According to DFT (r2SCAN), Ca2AlSbO6 (P2_1/c) has a volume of the unit cell (Z = 2) of 220.4 Å³.

At the PET-OMAD-S+D3(BJ) (machine-learned potential) level, Bi8Te5Se (P2/m) shows a volume of the unit cell (14 atoms) of 435.7 Å³ and a volume per atom of 31.12 Å³.